Task: estimate the r2SCAN meta-GGA result for Cu2ZrSe2S [C2/m].
Answer: splitting of the top two valence bands 0.08 eV